Q: What does r2SCAN give for SrNiTiS3 (space group P21/m)?
A: The energy above the convex hull is 22 meV atom⁻¹, the cohesive energy Ec is 4.92 eV atom⁻¹ and the density is 4.25 g cm⁻³.